Computed values

* Cu<sub>2</sub>CdIn<sub>2</sub>Se<sub>5</sub> [C222<sub>1</sub>, #20], (510)-oriented surface: r2SCAN meta-GGA surface energy per unit area 0.46 J m⁻²
* Zr<sub>6</sub>Pb<sub>3</sub>C<sub>2</sub>O [P6<sub>3</sub>/mcm, #193], (10-12)-oriented surface: r2SCAN meta-GGA surface energy per unit area 1.33 J m⁻²
* Ho<sub>2</sub>Fe<sub>3</sub>Al [R-3m, #166], (0001)-oriented surface: r2SCAN meta-GGA surface energy per unit area 1.63 J m⁻²
* C<sub>4</sub>H<sub>14</sub>F<sub>2</sub>N<sub>2</sub>O<sub>10</sub>P<sub>2</sub>U<sub>2</sub> [P-1, #2], (100)-oriented surface, top layer O, then a half layer of F and H: r²SCAN+rVV10 surface energy per unit area 0.33 J m⁻²
* Mo<sub>2</sub>Tc<sub>2</sub>C<sub>3</sub> [P6<sub>3</sub>/mmc, #194], (20-23)-oriented surface: r2SCAN meta-GGA surface energy per unit area 3.32 J m⁻²
* Cs2CaF4 [I4/mmm], (001) surface, 7.4 Å film: r²SCAN+SOC surface energy per unit area 0.16 J m⁻²
* Pb18MnTiO22 [I4], (101) surface: r²SCAN+rVV10 surface energy per unit area 0.58 J m⁻²
* Li<sub>3</sub>NbTe<sub>4</sub> [P-43m, #215], (110)-oriented surface: r2SCAN meta-GGA (remark: may be polar) surface energy per unit area 0.47 J m⁻²
* Al<sub>5</sub>P<sub>3</sub>Se<sub>3</sub> [Cm, #8], (110)-oriented surface: r2SCAN meta-GGA surface energy per unit area 0.75 J m⁻²
* TbMgSn [I4/mmm, #139], (101)-oriented surface, top layer a half layer of Mg, then Tb: r2SCAN meta-GGA surface energy per unit area 1.34 J m⁻²
* Pb2PtO6 [P42/mnm], (110) surface: r2SCAN meta-GGA surface energy per unit area 1.06 J m⁻²
* ZrSi2 [Cmcm], (131) surface: r2SCAN meta-GGA surface energy per unit area 1.61 J m⁻²